Simulation summary

Crystal & Space group & Functional & Remark & Result & expt. \\
\hline
La$_5$MgSn$_3$ & P6$_3$/mcm & DFT-r2SCAN & - & Fermi-level DOS including spin-orbit effects 0.55 per eV per atom & - \\
La$_5$Pd$_2$Ge & I4/mcm & DFT-r2SCAN & - & bare plasma frequency ω$_{pl}$ 2.10 eV; RMS Fermi velocity 2.44 ×10⁵ m/s; λ × ρ$_0$ 29.3 ×10⁻¹⁶ Ω m²; smallest principal plasma frequency 1.48 eV; ħω_p (max) 2.35 eV; figure of merit ρλ along the optimal transport axis 24.1 ×10⁻¹⁶ Ω m² & - \\
ZnSiPSb & Cc & PBEsol+D3(BJ) & - & harmonic mean of the directional hole effective masses 0.174 mₑ & - \\
a-W$_{74}$Ni$_{26}$ & - & DFT-r2SCAN & a learned potential made the glass; not converged & S(300 K) -0.6 μV K⁻¹ & - \\
α-cesium chloride & - & BLYP & - & enthalpy of formation -2.0 eV atom⁻¹ & formation enthalpy -442.8 kJ/mol (298 K) \\
monoclinic K₃Mg₂US₆ & No. 12 & DFT-r2SCAN & - & magnetic moment at the U site 1.21 μ_B & - \\
NaAg$_3$S$_2$ & Fd-3m & DFT-r2SCAN & - & electron DOS effective mass 0.28 mₑ; 300 K effective density of conduction-band states N$_C$ 3.7e+18 cm⁻³; energy distance from the lowest conduction band to the next 0.77 eV; effective mass of holes 1.4 mₑ; m$_h$* (DOS) 3.1 mₑ; N$_v$ at 300 K 1.3e+20 cm⁻³ & - \\
AcZnPuO6 & P312 & r2SCAN+U & - & μ_0M_s 0.086 T & - \\